crystal; space group; method; volume of the conventional unit cell [Å³]; number of formula units Z
LiIrS2; P-3m1, #164; r²SCAN+D3(BJ); 61.92; 1